Formula, Symmetry, System, Method, Conduction band minimum below the vacuum level [eV]
Fe₂Nb₂O₇, No. 12, "(010) facet, 8.1 Å film", PBEsol, 4.71
C₄H₁₂CaO₁₀, No. 2, "(010) facet, H termination above H and H, from the bulk band edges", r²SCAN+rVV10, 0.86
ordered Sr₀.₂Ca₀.₈O, No. 12, "(010) facet, SrCa₄O₅ termination above SrCa₄O₅, from the bulk band edges", r2SCAN, 0.14
ordered Hg₀.₅Zn₀.₅S, No. 115, "(100) facet, HgS termination above ZnS, from the bulk band edges", r2SCAN, 5.17
CsSbF4, Pbam, "(110) surface, ending in Cs over F, from the bulk band edges", HSE06, 0.72
ordered Ba₀.₂₅Sr₀.₂₅Ca₀.₅Te, No. 10, "(10-1) facet, BaCaTe₂ termination above Te, from the bulk band edges", HSE06, 2.39
Pb₂O₃ (lead sesquioxide), -, "(001) slab, about 9 Å thick, with Si for the outermost Pb", HISS, 5.49
SrIr₂P₂, No. 154, "(10-10) facet, P termination above Sr, from the bulk band edges", HSE06, 2.78
Ag2Te4O11, P-1, "(001) surface, ending in half a plane of Te over Ag, from the bulk band edges", r2SCAN, 4.10
ordered Cd₀.₆Hg₀.₄Se₀.₂Te₀.₈, No. 160, "(11-20) facet, 4.5 Å film", r²SCAN+D3(BJ)-ATM, 3.49
Rb₂ZrBr₆, -, "(111) slab, about 12 Å thick (on the ordered crystal's own axes), with K for the outermost Rb", HISS, 3.21
Ba4ZrN4, P-1, "(-113) surface, ending in N (out of Ba2ZrN2) over Ba (out of BaN), N (out of BaN), Ba2ZrN (out of Ba2ZrN2) and BaN, from the bulk band edges", HSE06, 0.83
Ag2MgSiTe4, I-42m, "(101) surface, ending in half a plane of Mg over Te, from the bulk band edges", r²SCAN+rVV10, 4.49
c-hafnium(IV) nitride, -, "(110) facet, half a layer of Hf termination above HfN, from the bulk band edges", HSE06, 1.63
ScAl₃C₃, No. 194, "(0001) facet, half a layer of Sc termination above C, from the bulk band edges", r2SCAN, 1.52
Sc₇V₉O₂₄, No. 1, "(010) facet, O termination above VO, from the bulk band edges", HSE06, 2.30
hexagonal GST, -, "(0001) facet, Te termination above Sb, from the bulk band edges", HSE06, 4.04
La₂ZrS₅, No. 62, "(100) facet, ZrS termination above 2 S, from the bulk band edges", HSE06, 4.02